PBEsol gives orthorhombic ordered Ga<sub>0.25</sub>In<sub>0.75</sub>As (space group Pmm2, No. 25) a volume of the conventional unit cell (8 atoms) of 214.3 Å³.
PBEsol gives rhombohedral CHf<sub>3</sub>O<sub>8</sub> (space group R3m, No. 160) a unit cell volume (hexagonal axes, Z = 3) of 833.5 Å³.